{"compound": "Ra2SrHf2O7", "space_group": "#139", "method": "rev-vdW-DF2", "remark": "doubtful: it includes the strain energy of another functional's geometry", "formation energy [eV atom⁻¹]": -3.43}
{"compound": "In4P3N", "space_group": "#215", "method": "PET-OMat-S (machine-learned potential)", "mixing energy relative to InP and InN in the F-43m structure [meV/atom]": 86.87}
{"compound": "monoclinic Ga2Se3", "method": "DFT (r2SCAN)", "46 component of the elastic stiffness tensor in Voigt notation [GPa]": -8.4}
{"compound": "TiPd2Zn", "space_group": "Pmmn", "method": "DFT (r2SCAN)", "44 component of the elastic stiffness tensor in Voigt notation [GPa]": 47.5, "55 component of the elastic stiffness tensor in Voigt notation [GPa]": 32.7, "66 component of the elastic stiffness tensor in Voigt notation [GPa]": 43.2}
{"compound": "MnTi5Se10", "space_group": "P-1", "method": "DFT (r2SCAN)", "45 component of the elastic stiffness tensor in Voigt notation [GPa]": -0.8, "46 component of the elastic stiffness tensor in Voigt notation [GPa]": -1.8, "56 component of the elastic stiffness tensor in Voigt notation [GPa]": 11.0}
{"compound": "Mn2CoB2(211)", "space_group": "#127", "method": "DFT (r2SCAN)", "γ_surf [J/m^2]": 2.75}
{"compound": "Im-3m Ta (110)/I-42d ZnGeAs2 (110)", "method": "r²SCAN+rVV10", "minimum distance across the interface d_min [Å]": 2.52, "potential step due to the interface dipole [eV]": 0.39}
{"compound": "P-3m1 SnSe2 (0001)/I4/mcm TlInSe2 (110)", "method": "r²SCAN+rVV10", "work of separation W_sep [J/m^2]": 0.251, "minimum distance across the interface d_min [Å]": 3.52, "potential step due to the interface dipole [eV]": 0.815}
{"compound": "Sr2CaPt4Sn3", "space_group": "#115", "method": "DFT (r2SCAN)", "computed fundamental gap including spin–orbit effects [eV]": 0.00}
{"compound": "VOF2", "space_group": "#1", "method": "r²SCAN+U", "NN V–O separation [Å]": 1.63, "NN V–F separation [Å]": 1.88}
{"compound": "HgGaF5", "space_group": "#71", "method": "HSE06+BSE", "ground-state direct-exciton binding energy [eV]": 1.169, "n(589 nm) with excitonic effects": 1.618}
{"compound": "SrPdTeO6", "space_group": "#149", "method": "DFT (r2SCAN)", "lattice thermal conductivity κ_a at 300 K from r2SCAN BTE calculations [W/(m·K)]": 12.47, "b-axis lattice thermal conductivity at 300 K from the Boltzmann transport equation with r2SCAN [W/(m·K)]": 12.47, "lattice thermal conductivity along [001] at 300 K obtained by solving the BTE with r2SCAN force constants [W/(m·K)]": 4.77, "r2SCAN BTE mean free path Λ_50 at 50% thermal conductivity accumulation at 300 K [nm]": 33.7, "Tr(κ_L)/3 of the isotopically pure material at 300 K (BTE, r2SCAN functional) [W/(m·K)]": 10.08, "four-phonon (4ph) share of scattering among the phonons responsible for heat transport at 300 K from the Peierls–Boltzmann equation in r2SCAN [%]": 4.8}